DFT results

HSE06 predicts that AlMg3Ba2 (R-3m, No. 166) has a softest optical mode frequency at q = 0 (negative if unstable) of 82.87 cm^-1.
PET-OMat-S (machine-learned potential) predicts that GaZnSr (Imm2, No. 44) has a softest optical mode frequency at q = 0 (negative if unstable) of 48.75 cm^-1.
PBEsol predicts that CaAg (Cmcm) has a softest optical mode frequency at q = 0 (negative if unstable) of 78.47 cm^-1.
WC predicts that BaCaS2 (R-3m) (-0.8% biaxial strain in the (0001) plane) has a softest optical mode frequency at q = 0 (negative if unstable) of 111.5 cm^-1.
PET-OMat-S (machine-learned potential) predicts that RhMo5Nb6 (Immm, No. 71) has a softest optical mode frequency at q = 0 (negative if unstable) of 125.8 cm^-1.
PBEsol gives In2Pt (Fm-3m, No. 225) (+1.5% uniaxial strain along [110]) a softest optical mode frequency at q = 0 (negative if unstable) of 134.5 cm^-1.
HSE06+D3(BJ) predicts that C4F12P2 (P-1, No. 2) (at 1.5 GPa) has a softest optical mode frequency at q = 0 (negative if unstable) of 26.39 cm^-1.
r2SCAN predicts that ordered In0.5Al0.25Ga0.25P0.5Sb0.5 (Cm, No. 8) (-0.8% biaxial strain in the (010) plane) has a softest optical mode frequency at q = 0 (negative if unstable) of 43.15 cm^-1.
PET-MAD-S 1.6 (machine-learned potential) gives Nb2CuSb3 (P-4m2, No. 115) (+0.75% uniaxial strain along [001]) a softest optical mode frequency at q = 0 (negative if unstable) of 87.40 cm^-1.
PET-OMat-S (machine-learned potential) gives SrMn2P2 (P-3m1) (on the lattice of CaMn2P2) a softest optical mode frequency at q = 0 (negative if unstable) of 155.0 cm^-1.
r2SCAN predicts that CuV2O6 (P-1) (+1% uniaxial strain along [001]) has a softest optical mode frequency at q = 0 (negative if unstable) of 101.0 cm^-1.
r2SCAN gives RhIr2Ta3Zr6 (Cmmm, No. 65) a softest optical mode frequency at q = 0 (negative if unstable) of -32.24 cm^-1.
r2SCAN predicts that Mn2As2O7 (C2/m, No. 12) (remark: not the ground state) has a softest optical mode frequency at q = 0 (negative if unstable) of -66.62 cm^-1.
Stillinger-Weber (force field) gives ordered Cd0.75Zn0.25S0.75Te0.25 (P3m1, No. 156) (+3% biaxial strain in the (0001) plane) a softest optical mode frequency at q = 0 (negative if unstable) of 48.02 cm^-1.
PET-OMat-S (machine-learned potential) gives V3Nb (Cmcm) a softest optical mode frequency at q = 0 (negative if unstable) of 115.1 cm^-1.
r2SCAN gives Cu2CdSiS2Te2 (Fmm2) (at 2 GPa) a softest optical mode frequency at q = 0 (negative if unstable) of 39.81 cm^-1.
HSE06 gives ZrBaLi2O4 (I-42m, No. 121) a softest optical mode frequency at q = 0 (negative if unstable) of 139.2 cm^-1.
SevenNet-0 (machine-learned potential) predicts that Ca2Pd4SiGeAs2 (Amm2) has a softest optical mode frequency at q = 0 (negative if unstable) of 26.80 cm^-1.
HSE06+D3 predicts that Sb2Se2Te (R-3m) (+4.5% shear strain between [11-20] and [0001]) has a softest optical mode frequency at q = 0 (negative if unstable) of 44.59 cm^-1.
PBEsol gives ordered GaP0.25Sb0.75 (Cm, No. 8) (-0.8% biaxial strain in the (001) plane) a softest optical mode frequency at q = 0 (negative if unstable) of 34.87 cm^-1.
HSE06 gives GeS2 (P3_121, No. 152) (+1.5% biaxial strain in the (0001) plane) a softest optical mode frequency at q = 0 (negative if unstable) of 43.60 cm^-1.
MACE-MPA-0 (machine-learned potential) gives AlCa3AsO3 (P6_3/mmc, No. 194) a softest optical mode frequency at q = 0 (negative if unstable) of -173.2 cm^-1.
MEAM (force field) predicts that Pd2Ti (I4/mmm, No. 139) (-3% uniaxial strain along [001], other dimensions held) has a softest optical mode frequency at q = 0 (negative if unstable) of 180.0 cm^-1.
PBEsol predicts that Cd3S2Te (P6_3mc, No. 186) has a softest optical mode frequency at q = 0 (negative if unstable) of 18.47 cm^-1, an isotropic average of the lattice thermal conductivity tensor at 300 K of 3.319 W/m·K, a basal-plane (⊥ c) lattice thermal conductivity at T = 300 K of 3.716 W/m·K, a κ_ph ∥ c at 300 K of 2.526 W/m·K and an orientation-averaged phonon thermal conductivity at 300 K for isotopically pure material of 3.384 W/m·K.
PBEsol gives ReTa5 (P4/mmm, No. 123) a softest optical mode frequency at q = 0 (negative if unstable) of 77.40 cm^-1.
LC-ωPBE predicts that ordered Mg0.25Cd0.75S (C2/m, No. 12) has a softest optical mode frequency at q = 0 (negative if unstable) of 73.35 cm^-1.
r2SCAN gives ordered Ta0.5Nb1.5Ni (Amm2, No. 38) (-1.6% biaxial strain in the (100) plane) a softest optical mode frequency at q = 0 (negative if unstable) of 117.7 cm^-1.
r2SCAN gives InNaRb2I4 (P2/m, No. 10) a softest optical mode frequency at q = 0 (negative if unstable) of 23.85 cm^-1, a mean high-frequency relative permittivity of 3.401 and a directionally averaged long-wavelength refractive index of 1.844.
SevenNet-l3i5 (machine-learned potential) predicts that AlMn3 (Fm-3m, No. 225) (remark: not the ground state) has a softest optical mode frequency at q = 0 (negative if unstable) of -60.19 cm^-1.
PBEsol predicts that Mn3MgSTe3 (Amm2, No. 38) (remark: not the ground state) has a softest optical mode frequency at q = 0 (negative if unstable) of 31.51 cm^-1.
PBEsol gives Pt2PdFe (P4/mmm, No. 123) a softest optical mode frequency at q = 0 (negative if unstable) of 104.1 cm^-1.
LDA gives NiTi2 (I4/mmm, No. 139) a softest optical mode frequency at q = 0 (negative if unstable) of 180.3 cm^-1.